DFT results

Crystal & Symmetry & System & Theory & Remark & Result & measured \\
\hline
Ba₈CoTi₃Si₈O₃₂ & P4, No. 75 & - & r2SCAN+U & - & EFG tensor eigenvalue Vzz for Co -10.3 ×10²¹ V/m²; asymmetry parameter of the electric field gradient at Co 0.00; magnitude of the Co quadrupole coupling constant 104 MHz; frequency of the uppermost Co NQR line 22.4 MHz & - \\
(100)-oriented TiNbSb surface & I4mm, No. 107 & 8.8 Å film & PBEsol & - & computed band gap 0.00 eV & - \\
GaSn2Bi & I-42d & - & r2SCAN & - & K0 42 GPa & - \\
CuIn2AsS2 & I-4m2 & - & HSE06 & - & electronic dielectric constant 8.56; refractive index (RI) 2.93; birefringence δ 0.012; sub-bandgap reflectance 0.241; electronic polarizability αe 24.1 Å³ per formula unit & - \\
CsReOF₆ & P2₁/c, No. 14 & - & r2SCAN & - & EFG tensor eigenvalue Vzz for Cs 3.70 ×10²¹ V/m²; asymmetry parameter of the electric field gradient at Cs 0.54; magnitude of the Cs quadrupole coupling constant 0.307 MHz; frequency of the uppermost Cs NQR line 0.064 MHz; EFG tensor eigenvalue Vzz for Re -31.7 ×10²¹ V/m²; asymmetry parameter of the electric field gradient at Re 0.03 & - \\
La₆Sn₃O₂ & I4/mmm, No. 139 & - & r2SCAN & - & ε″ (interband, 3 eV) 11; ε″ (interband, 5 eV) 6.7 & - \\
Ta₃N₅ & Cmcm, No. 63 & N 1s core electrons, reference: TiN, in space group 225 & r2SCAN & - & core-level binding energy referenced to the VBM 395.11 eV; XPS chemical shift -2.06 eV; initial-state contribution to the binding energy shift -2.54 eV; final-state relaxation component of ΔBE 0.48 eV & - \\
MgZn₂Se₃ & P6₃mc, No. 186 & - & HSE06 & - & computed band gap 2.68 eV & - \\
Tl₃AsS₄ & Pnma, No. 62 & on the r2SCAN+rVV10 structure & PBEsol-1/2 & - & computed direct gap Eg^dir 2.23 eV & band gap 1.8 eV \\
ScRhSn4 & I4/mcm & - & r2SCAN & - & volume-normalized absorption cross section of a small nanosphere in water (400–700 nm) 14 μm²/μm³; volume-normalized absorption cross section of a small nanosphere in water (700–1350 nm) 5.5 μm²/μm³ & - \\
Sc₂MgHfAs₄ & P2/m, No. 10 & - & r2SCAN & - & reflectance dip wavelength 400 nm; reflectance at the dip 38 % & - \\
Mg₃N₂ & R3̄c, No. 167 & -0.5% uniaxial strain along [0001] & LDA (VWN) & - & computed smallest direct gap 1.374 eV & unstrained Mg3N2 (anti-bixbyite, Ia-3): band gap 2.8 eV \\
PtAl (110) [P2₁3] on Ca₃PN (110) [Pm3̄m] & - & - & r2SCAN+rVV10 & this method failed a lab check: work of separation & ideal work of separation 2.74 J/m² & - \\
LaNi3Rh2 & Cmmm & - & r2SCAN & - & ε″ (interband, 3 eV) 13; ε″ (interband, 5 eV) 6.5 & - \\
Y₂CoAl₄Si₂ & I4/mmm, No. 139 & - & r2SCAN & - & EFG tensor eigenvalue Vzz for Al 3.73 ×10²¹ V/m²; asymmetry parameter of the electric field gradient at Al 0.84; magnitude of the Al quadrupole coupling constant 13.2 MHz; frequency of the uppermost Al NQR line 3.59 MHz; EFG tensor eigenvalue Vzz for Si 0.17 ×10²¹ V/m²; asymmetry parameter of the electric field gradient at Si 0.00 & - \\
YPd₄Au₃O₁₂ & Im3̄, No. 204 & - & r2SCAN & - & reflectivity (450 nm) 30 %; reflectivity (550 nm) 35 %; reflectivity (633 nm) 32 %; reflectivity (650 nm) 33 % & - \\
Ga₂VO₄(AsO₄) & Amm2, No. 38 & neutral O vacancy & r2SCAN & - & change in net spin moment caused by a single vacancy 0.00 μB & - \\
SnPbMg₂Se₂Te₂ & P3m1, No. 156 & -1% biaxial strain in the (0001) plane & r2SCAN & doubtful & me* 0.45 m_0 & - \\
Sc₃Cu₃GeSi₂ & P6̄2m, No. 189 & - & r2SCAN & - & orbital-resolved DOS at EF for Sc 3d (eV⁻¹ per Sc atom) 0.32; orbital-resolved DOS at EF for Cu 3d (eV⁻¹ per Cu atom) 0.042; orbital-resolved DOS at EF for Ge 4s (eV⁻¹ per Ge atom) 0.003; orbital-resolved DOS at EF for Ge 4p (eV⁻¹ per Ge atom) 0.14; orbital-resolved DOS at EF for Si 3p (eV⁻¹ per Si atom) 0.071 & - \\
BiS₂ (101̄) [C2/m]/CaF₂ (111) [Fm3̄m] & - & - & r2SCAN+rVV10 with HSE06 band edges & - & valence band discontinuity ΔEv (positive if higher in BiS₂) 4.18 eV; conduction band discontinuity ΔEc (positive if higher in BiS₂) -3.88 eV & - \\
Hf₂RuIn & P4/mmm, No. 123 & - & r2SCAN & - & K0 130 GPa & - \\
SrAg₂InGa & Imm2, No. 44 & - & r2SCAN & - & Re(ε) at 633 nm -5.8; dielectric loss factor ε″ at 633 nm wavelength 19 & - \\
LaYF₆ & P4₂/m, No. 84 & - & r2SCAN & - & r2SCAN band gap without spin-orbit coupling 7.08 eV & - \\
Ti2Ru3As2 & R3m & Ti vacancy, site 3a at 0 0 0.49, in the growth that favours it most & r2SCAN with HSE06 band edges & - & formation energy for EF in the middle of the band gap 0.83 eV & - \\